Q: What does r²SCAN+rVV10 give for Na2PbTcCl8 in P2/m?
A: The EFG V_zz (Tc) is -1.47 ×10²¹ V/m², the EFG asymmetry parameter η at the Tc site is 0.06, the magnitude of the Tc quadrupole coupling constant is 4.59 MHz and the highest ν_NQR(Tc) is 0.765 MHz.

Task: estimate the r²SCAN+rVV10 result for rhombohedral S4Sn3 in No. 166.
Answer: bare intraband plasma frequency ħω_p 2.32 eV, minimum Drude plasma frequency over polarization directions 1.52 eV, lowest plasmon energy 1.46 eV, above-plasmon transparency window width 0.00 eV, fraction of incident sunlight absorbed by an opaque specimen 57 % and daylight transmission at 10 nm thickness 56 %